DFT results

MnSn5O12 (Pmmm) by r²SCAN+rVV10 -> unit-cell volume 416.9 Å³, number of formula units Z 2